Calculated properties

HSE predicts that the (001) surface of CaGe2VO7 (C2) (ending in O over O and CaV, from the bulk band edges) has a surface IP of 7.1 eV. HSE predicts that a (-211)-oriented surface of ordered Ge0.1875Si0.8125 (#1) (Ge2Si6 termination above GeSi7, from the bulk band edges) has a surface IP of 5.2 eV. HSE gives a (112)-oriented surface of KPb2Br5 (#140) (half a plane of Br termination above Br, from the bulk band edges) a surface IP of 7.1 eV. r²SCAN gives the (010) surface of CuPt2S4 (P2/m) (ending in Cu2S2 over Pt, from the bulk band edges) a surface IP of 5.8 eV.